{"formula": "Sr5OS4", "sg": "I4", "xc": "r²SCAN and r²SCAN+rVV10", "remark": "signs depend on the cell's orientation", "electronic contribution to the Pockels coefficient r51 [pm/V]": 0.03, "electronic contribution to the Pockels coefficient r13 [pm/V]": 0.03, "electronic contribution to the Pockels coefficient r33 [pm/V]": -0.39, "electronic contribution to the Pockels coefficient r41 [pm/V]": 0.00}
{"formula": "O7 Sm3 Ta1", "sg": "No. 20", "xc": "DFT (r2SCAN)", "remark": "signs depend on the cell's orientation", "electronic contribution to the Pockels coefficient r41 [pm/V]": 0.04, "electronic contribution to the Pockels coefficient r63 [pm/V]": 0.03, "electronic contribution to the Pockels coefficient r52 [pm/V]": 0.04}
{"formula": "Ag1 Au1 Ba1 Ge1 S4", "sg": "No. 5", "xc": "r²SCAN and r²SCAN+rVV10", "remark": "signs depend on the cell's orientation", "electronic contribution to the Pockels coefficient r43 [pm/V]": 2.90, "electronic contribution to the Pockels coefficient r61 [pm/V]": -0.65, "electronic contribution to the Pockels coefficient r32 [pm/V]": 2.53, "electronic contribution to the Pockels coefficient r22 [pm/V]": 1.25, "electronic contribution to the Pockels coefficient r12 [pm/V]": -0.57, "electronic contribution to the Pockels coefficient r41 [pm/V]": -0.07}
{"formula": "Ag1 Ga1 S3 Zn1", "sg": "No. 8", "xc": "DFT (r2SCAN)", "remark": "signs depend on the cell's orientation", "electronic contribution to the Pockels coefficient r11 [pm/V]": 2.57, "electronic contribution to the Pockels coefficient r33 [pm/V]": -2.08, "electronic contribution to the Pockels coefficient r31 [pm/V]": -1.36, "electronic contribution to the Pockels coefficient r53 [pm/V]": -1.37, "electronic contribution to the Pockels coefficient r51 [pm/V]": -0.90, "electronic contribution to the Pockels coefficient r13 [pm/V]": -0.93}
{"formula": "Ba2 Mo1 O5", "sg": "No. 1", "xc": "DFT (r2SCAN)", "remark": "signs depend on the cell's orientation", "electronic contribution to the Pockels coefficient r62 [pm/V]": 0.01, "electronic contribution to the Pockels coefficient r53 [pm/V]": -0.31, "electronic contribution to the Pockels coefficient r21 [pm/V]": 0.01, "electronic contribution to the Pockels coefficient r11 [pm/V]": 0.31, "electronic contribution to the Pockels coefficient r41 [pm/V]": -0.07, "electronic contribution to the Pockels coefficient r52 [pm/V]": -0.07}
{"formula": "InAsO3", "sg": "R3m", "xc": "DFT (r2SCAN)", "remark": "signs depend on the cell's orientation", "electronic contribution to the Pockels coefficient r33 [pm/V]": -2.15, "electronic contribution to the Pockels coefficient r22 [pm/V]": -0.30, "electronic contribution to the Pockels coefficient r51 [pm/V]": 0.17, "electronic contribution to the Pockels coefficient r13 [pm/V]": 0.16}
{"formula": "Ge1 Mg2 P4 Sn1", "sg": "No. 82", "xc": "DFT (r2SCAN)", "remark": "signs depend on the cell's orientation", "electronic contribution to the Pockels coefficient r63 [pm/V]": -3.62, "electronic contribution to the Pockels coefficient r41 [pm/V]": -3.36, "electronic contribution to the Pockels coefficient r51 [pm/V]": 0.46, "electronic contribution to the Pockels coefficient r13 [pm/V]": 0.49}
{"formula": "Ti2FeNiSb2", "sg": "R3m", "xc": "DFT (r2SCAN)", "remark": "signs depend on the cell's orientation", "electronic contribution to the Pockels coefficient r33 [pm/V]": 1.94, "electronic contribution to the Pockels coefficient r13 [pm/V]": 0.50, "electronic contribution to the Pockels coefficient r22 [pm/V]": 0.41, "electronic contribution to the Pockels coefficient r51 [pm/V]": 0.51}
{"formula": "Ca3 O7 Sn2", "sg": "No. 36", "xc": "DFT (r2SCAN)", "remark": "signs depend on the cell's orientation", "electronic contribution to the Pockels coefficient r33 [pm/V]": -0.11, "electronic contribution to the Pockels coefficient r42 [pm/V]": 0.14, "electronic contribution to the Pockels coefficient r13 [pm/V]": 0.04, "electronic contribution to the Pockels coefficient r23 [pm/V]": 0.14, "electronic contribution to the Pockels coefficient r51 [pm/V]": 0.04}
{"formula": "Al1 Ge1 Li3 O5", "sg": "No. 33", "xc": "DFT (r2SCAN)", "remark": "signs depend on the cell's orientation", "electronic contribution to the Pockels coefficient r33 [pm/V]": 0.36, "electronic contribution to the Pockels coefficient r42 [pm/V]": -0.14, "electronic contribution to the Pockels coefficient r23 [pm/V]": -0.15, "electronic contribution to the Pockels coefficient r51 [pm/V]": 0.00, "electronic contribution to the Pockels coefficient r13 [pm/V]": 0.00}
{"formula": "Al3 Ca1 La1 O7", "sg": "No. 4", "xc": "DFT (r2SCAN)", "remark": "signs depend on the cell's orientation", "electronic contribution to the Pockels coefficient r63 [pm/V]": 0.13, "electronic contribution to the Pockels coefficient r52 [pm/V]": 0.13, "electronic contribution to the Pockels coefficient r43 [pm/V]": 0.08, "electronic contribution to the Pockels coefficient r32 [pm/V]": 0.08, "electronic contribution to the Pockels coefficient r41 [pm/V]": 0.13, "electronic contribution to the Pockels coefficient r12 [pm/V]": -0.01}
{"formula": "Li1 O4 P1 Rb2", "sg": "No. 36", "xc": "DFT (r2SCAN)", "remark": "signs depend on the cell's orientation", "electronic contribution to the Pockels coefficient r33 [pm/V]": 0.58, "electronic contribution to the Pockels coefficient r51 [pm/V]": -0.68, "electronic contribution to the Pockels coefficient r13 [pm/V]": -0.68, "electronic contribution to the Pockels coefficient r42 [pm/V]": 0.23, "electronic contribution to the Pockels coefficient r23 [pm/V]": 0.23}
{"formula": "Mg1 Se2 Zn1", "sg": "No. 31", "xc": "r²SCAN and r²SCAN+rVV10", "remark": "signs depend on the cell's orientation", "electronic contribution to the Pockels coefficient r13 [pm/V]": 1.55, "electronic contribution to the Pockels coefficient r51 [pm/V]": 1.58, "electronic contribution to the Pockels coefficient r23 [pm/V]": -1.42, "electronic contribution to the Pockels coefficient r42 [pm/V]": -1.40, "electronic contribution to the Pockels coefficient r33 [pm/V]": 0.07}
{"formula": "Bi6 Ca4 O13", "sg": "No. 38", "xc": "DFT (r2SCAN)", "remark": "signs depend on the cell's orientation", "electronic contribution to the Pockels coefficient r51 [pm/V]": 0.13, "electronic contribution to the Pockels coefficient r23 [pm/V]": -0.77, "electronic contribution to the Pockels coefficient r33 [pm/V]": -0.31, "electronic contribution to the Pockels coefficient r42 [pm/V]": -0.76, "electronic contribution to the Pockels coefficient r13 [pm/V]": 0.11}